formula	space group	theory	cell volume per atom [A^3/atom]
CoWP2	P63/mmc	r2SCAN	13.1
Ni<sub>5</sub>SbP	P4/mmm	r2SCAN	12.2
MoPd2Pt3	Cmmm	r2SCAN	15.1
Ti<sub>2</sub>TeSe<sub>6</sub>	C2/m	r²SCAN+rVV10	24.7
SrZnC2O6	R-3	PBEsol	11.5
Fe<sub>2</sub>LiKSi<sub>4</sub>O<sub>12</sub>	C2	r²SCAN+U	11.0
Nb<sub>5</sub>HfB<sub>4</sub>	P4/m	HSE06	12.8
CoY<sub>2</sub>MgO<sub>6</sub>	R-3	SevenNet-0 (machine-learned potential)	11.1